{"compound": "Sc5RhCu4", "space_group": "P4/mmm", "method": "r2SCAN", "reflectance at 450 nm [%]": 30, "reflectance at 550 nm [%]": 37, "reflectance at 633 nm [%]": 49, "reflectance at 650 nm [%]": 51}